| Compound | Space group | Case | expt. | Functional | Remark | Result |
|---|---|---|---|---|---|---|
| Al2 Cu1 Pt1 | #4 | - | - | PBE | - | density of states within about 0.2 eV of the Fermi level 0.257 states/eV per atom |
| hcp silver | #194 | started as hcp | Ag (Fm-3m): plasma energy = 9.1 eV (Drude, interband term separate), plasma energy = 9.1 eV (300 K, infrared Drude fit); Ag (phase not stated): plasma energy = 9.01 eV (Drude fit to measurements, epsilon infinity taken as 1) | r²SCAN | - | density of states within about 0.2 eV of the Fermi level 0.265 states/eV per atom; mean Fermi velocity 14.27 10⁵ m/s; Drude plasma energy (mean over directions) 9.276 eV; Drude plasma energy (in the basal plane) 9.301 eV; Drude plasma energy (along c) 9.225 eV; resistivity times mean free path, ρλ (mean over directions) 8.453 10⁻¹⁶ Ω m² |
| S2 V3 | #155 | - | - | LDA | - | density of states within about 0.2 eV of the Fermi level 1.122 states/eV per atom |
| YAuGe | P63mc | - | - | PBE | doubtful | density of states within about 0.2 eV of the Fermi level 0.152 states/eV per atom |